DFT results

When PdPt2NiGe2 (space group P3m1) (uniaxially strained by +1.5% along [1-100]) is calculated with DFT (r2SCAN), the average Poisson strain is -0.611 %.
When RuAlCl6 (space group R-3m) (+2% uniaxial strain along [0001]) is calculated with r2SCAN+rVV10 (remark: not the ground state), the average Poisson strain is -0.469 %.
We ran DFT-PBEsol on AlB2-type chromium diboride (uniaxially strained by +0.5% along [0001]) and found that its average Poisson strain is -0.093 %.
We ran DFT (r2SCAN) on ZnIn2SnO6 (space group R3) (uniaxially strained by -2.4% along [0001]) and found that its average Poisson strain is 0.575 %.
We ran DFT (r2SCAN) on BaZn2Bi2 (space group I4/mmm) (uniaxially strained by +1% along [110]) (remark: doubtful: the k-mesh, or the interpolation on it, may be too coarse) and found that its average Poisson strain is -0.489 %.
When Sc2InAlN4 (space group R-3m) (uniaxially strained by -1% along [0001]) is calculated with DFT-PBEsol, the average Poisson strain is 0.195 %.
When NbS2 (space group R-3m) (+1.5% uniaxial strain along [1-100]) is calculated with r2SCAN+D3(BJ), the average Poisson strain is -0.314 %.